DFT results

Formula & Space group & Theory & Mean interatomic distance between titanium and its 12 nearest neighbouring atoms [Å] \\
\hline
strontium titanium niobium boride Sr$_2$TiNbB$_8$ & Immm & r2SCAN & 2.416 \\